Calculated properties

When the Cr-Zn compound CrZn₄ [I4/m] is calculated with DFT-r2SCAN, the ħω_p (intraband, unscreened) is 5.96 eV, the lowest unscreened intraband plasma energy over electric-field directions is 5.86 eV, the lowest plasmon frequency is 13.53 eV, the −ε1/ε2 at 633 nm is 0.34, the percentage of solar radiation absorbed by an opaque slab is 32 % and the light transmittance τv of a 10 nm layer is 19 %.
We ran DFT-r2SCAN on the Mg-Ru-Pd-Ga compound Mg₃RuPd₂Ga₃ [P6̄2m] and found that its ħω_p (intraband, unscreened) is 4.10 eV, its lowest plasmon frequency is 15.23 eV, its −ε1/ε2 at 633 nm is 0.51, its percentage of solar radiation absorbed by an opaque slab is 35 %, its light transmittance τv of a 10 nm layer is 30 % and its hyperbolic window width is 0.00 eV.